{"compound": "BaMg4Tl2", "space_group": "P4_2/mnm, no. 136", "method": "DFT-r2SCAN", "density ρ [g/cc]": 5.52, "energy relative to the most stable decomposition products [meV per atom]": 26, "energy of cohesion [eV per atom]": 2.09, "total DOS at the Fermi energy [per eV per atom]": 0.60}
{"compound": "Zr2CS MAX phase", "space_group": "P63/mmc", "method": "DFT-r2SCAN", "density ρ [g/cc]": 6.06, "energy relative to the most stable decomposition products [meV per atom]": -55, "energy of cohesion [eV per atom]": 7.04, "total DOS at the Fermi energy [per eV per atom]": 0.17, "experiment": "density 6.2 g/cm³ (theoretical density from lattice parameters)"}
{"compound": "CaMo3F20", "space_group": "P-1, no. 2", "method": "r²SCAN+U+rVV10", "density ρ [g/cc]": 3.55, "energy relative to the most stable decomposition products [meV per atom]": 37}
{"compound": "amorphous Si56Mg35Ti9 oxide", "method": "a learned potential", "density ρ [g/cc]": 2.569, "number of atoms per unit volume [atoms/nm³]": 74.626, "mean cation coordination number": 4.341}
{"compound": "Mo2IrAl9", "space_group": "P312, no. 149", "method": "DFT-r2SCAN", "density ρ [g/cc]": 5.817, "average nearest-neighbor distance [Å]": 2.696, "cell length a [Å]": 4.849, "lattice constant c [Å]": 8.789, "mean Ir-site bond distance (CN = 12) [Å]": 2.732}
{"compound": "amorphous Hf93La7 oxide", "method": "r²SCAN+rVV10", "remark": "a learned potential made the glass", "density ρ [g/cc]": 9.197, "modulus of elasticity [GPa]": 139.930, "mean cation coordination number": 6.490, "mean bond length [Å]": 2.135, "formation energy [eV per atom]": -3.736}
{"compound": "La6CSb2", "space_group": "Fm-3m", "method": "r²SCAN+rVV10", "density ρ [g/cc]": 7.01}
{"compound": "W2RuSi3", "space_group": "P4mm", "method": "DFT-r2SCAN", "density ρ [g/cc]": 11.22, "energy relative to the most stable decomposition products [meV per atom]": 158, "energy of cohesion [eV per atom]": 6.26, "total DOS at the Fermi energy [per eV per atom]": 0.32}
{"compound": "KOH", "space_group": "Cmc2_1, no. 36", "method": "r²SCAN+rVV10", "density ρ [g/cc]": 2.35, "energy of cohesion [eV per atom]": 3.52, "experiment": "KOH (P21/m): cohesive energy 980.82 kJ/mol, or 3.3885 eV per atom (enthalpy of atomisation at 298.15 K); KOH (α, P21/m): density 2.12 g/cm³ (298 K)"}
{"compound": "MgAl2O4", "space_group": "Cmmm, no. 65", "method": "DFT-r2SCAN", "density ρ [g/cc]": 3.30, "energy relative to the most stable decomposition products [meV per atom]": 128, "energy of cohesion [eV per atom]": 6.02, "experiment": "MgAl2O4 (Fd-3m): cohesive energy 6.101 eV per atom; MgAl2O4 (spinel, Fd-3m): density 3.58 g/cm³"}
{"compound": "Si2Te", "space_group": "Cmcm, no. 63", "method": "r²SCAN+rVV10", "density ρ [g/cc]": 3.93, "energy relative to the most stable decomposition products [meV per atom]": 53, "energy of cohesion [eV per atom]": 4.05, "total DOS at the Fermi energy [per eV per atom]": 0.08}
{"compound": "Zr2BiN", "space_group": "P6_3/mmc, no. 194", "method": "DFT-r2SCAN", "density ρ [g/cc]": 9.236, "average nearest-neighbor distance [Å]": 2.500, "cell length a [Å]": 3.515, "lattice constant c [Å]": 13.62, "mean Bi-site bond distance (CN = 12) [Å]": 3.291}
{"compound": "amorphous lanthanum silicon hafnium oxide (La0.68Si0.23Hf0.09O1.66)", "method": "r²SCAN+rVV10", "remark": "a learned potential made the glass", "density ρ [g/cc]": 5.770, "modulus of elasticity [GPa]": 84.956, "mean cation coordination number": 6.148, "mean bond length [Å]": 2.323, "formation energy [eV per atom]": -3.600}
{"compound": "Nb2Be17", "space_group": "I4/mcm, no. 140", "method": "DFT-r2SCAN", "density ρ [g/cc]": 3.08, "energy of cohesion [eV per atom]": 4.05, "total DOS at the Fermi energy [per eV per atom]": 0.115, "experiment": "Nb2Be17 (hexagonal, R-3m): density 3.28 g/cm³ (theoretical density)"}
{"compound": "amorphous Te-Ga-Ge (12 at.% Ga and 7 at.% Ge, balance Te)", "method": "a learned potential", "density ρ [g/cc]": 5.470, "number of atoms per unit volume [atoms/nm³]": 28.201, "average coordination number Z": 2.623}
{"compound": "La2TaNbN5", "space_group": "Cmc2_1, no. 36", "method": "DFT-r2SCAN", "density ρ [g/cc]": 8.18}
{"compound": "AlAsO4", "space_group": "I-4", "method": "DFT-r2SCAN", "density ρ [g/cc]": 2.82, "energy relative to the most stable decomposition products [meV per atom]": 13, "energy of cohesion [eV per atom]": 5.10, "experiment": "AlAsO4 (trigonal, P3121): density 3.25 g/cm³ (298 K)"}
{"compound": "SrCu2Sb2", "space_group": "P4/nmm, no. 129", "method": "DFT-r2SCAN", "density ρ [g/cc]": 6.79, "energy relative to the most stable decomposition products [meV per atom]": -2, "energy of cohesion [eV per atom]": 3.44, "total DOS at the Fermi energy [per eV per atom]": 0.29}
{"compound": "LiCu11(PO4)4", "space_group": "Cm, no. 8", "method": "r²SCANh", "density ρ [g/cc]": 4.96, "energy relative to the most stable decomposition products [meV per atom]": 92}
{"compound": "La2W4SiGe3C2", "space_group": "I4mm, no. 107", "method": "DFT-r2SCAN", "density ρ [g/cc]": 10.55, "average nearest-neighbor distance [Å]": 2.354, "cell length a [Å]": 6.001, "lattice constant c [Å]": 11.21, "average bond length from Si to its 5 closest atoms [Å]": 2.560, "average bond length from Ge to its 5 closest atoms [Å]": 2.619}
{"compound": "amorphous tin zirconium zinc oxide (Sn0.64Zr0.3Zn0.06O1.94)", "method": "r²SCAN+rVV10", "remark": "a learned potential made the glass", "density ρ [g/cc]": 6.11}
{"compound": "cubic perovskite SrFeO3", "method": "DFT-r2SCAN", "density ρ [g/cc]": 5.67, "energy relative to the most stable decomposition products [meV per atom]": -17, "energy of cohesion [eV per atom]": 5.28, "total DOS at the Fermi energy [per eV per atom]": 0.17, "experiment": "density 5.488 g/cm³ (perovskite, from unit-cell volume)"}
{"compound": "AgHF2", "space_group": "Pa-3", "method": "DFT-r2SCAN", "density ρ [g/cc]": 4.79, "energy relative to the most stable decomposition products [meV per atom]": 35, "energy of cohesion [eV per atom]": 3.13}
{"compound": "Ba2CdIn", "space_group": "Fm-3m", "method": "DFT-r2SCAN", "density ρ [g/cc]": 5.43, "energy relative to the most stable decomposition products [meV per atom]": 14, "energy of cohesion [eV per atom]": 2.33, "total DOS at the Fermi energy [per eV per atom]": 0.89}